| Compound | Symmetry | Theory | Result |
|---|---|---|---|
| Cr3 Ti1 W2 | Amm2 | PBEsol | cell volume V 160.1 Å³; number of formula units Z 2; volume per atom 13.34 Å³ |
| LN-type ZnTiO3 | - | MACE-MPA-0 (machine-learned potential) | unit cell volume (hexagonal axes) 319.9 Å³; number of atoms in the cell 30; volume per atom 10.66 Å³ |
| Be1 Mg1 Rh3 | Pm-3m | r2SCAN+rVV10 | volume of the conventional unit cell 69.45 Å³; number of formula units Z 1; volume per atom 13.89 Å³ |
| Al2 Mo1 | I4/mmm | r2SCAN | cell volume (6 atoms) 90.98 Å³ |
| Cu1 O6 V2 | P-1 | r2SCAN | conventional cell volume (Z = 1) 110.4 Å³ |
| Ag2 Sb1 Te3 | Immm | r2SCAN+rVV10 | cell volume 317.0 Å³; number of atoms in the cell 12; volume per atom 26.42 Å³ |
| P2 Y1 | P6/mmm | PET-OMat-S (machine-learned potential) | conventional cell volume (Z = 1) 55.95 Å³ |
| Nb2TaSiGe5 | C2 | HSE06 | volume of the unit cell (Z = 2) 282.5 Å³ |
| H1 K1 Te1 | P2_1/m | r2SCAN50+SOC | unit cell volume 184.6 Å³; number of formula units Z 2 |
| Te1 Zr1 | Fm-3m | PBEsol | unit cell volume (8 atoms) 193.6 Å³ |
| CrSi2 | P6422 | r2SCAN | cell volume V 104.3 Å³; number of formula units Z 3; volume per atom 11.59 Å³ |
| Co5 Mo1 Rh1 Ta1 | P4/mmm | PBEsol | unit cell volume 94.59 Å³; number of atoms in the cell 8; volume per atom 11.82 Å³ |
| spinel ZnGa2O4 | Fd-3m | CHGNet 0.3.0 (machine-learned potential) | volume of the conventional unit cell 604.2 Å³; number of formula units Z 8; volume per atom 10.79 Å³ |
| O6 Sc2 Sn1 Zn1 | R3 | r2SCAN | conventional cell volume (hexagonal axes, Z = 3) 350.3 Å³; volume per atom 11.68 Å³ |
| Au1 In1 Mg1 | F-43m | PBEsol | unit-cell volume (Z = 4) 265.4 Å³; volume per atom 22.12 Å³ |
| Cs2PbF2Cl4 | I4/mmm | PET-MAD-S 1.6 (machine-learned potential) | unit cell volume (18 atoms) 538.8 Å³; volume per atom 29.94 Å³ |